First-principles data

Q: What does LDA+U give for AlVO$_4$ in No. 216?
A: The unit-cell volume (Z = 4) is 501.6 Å³.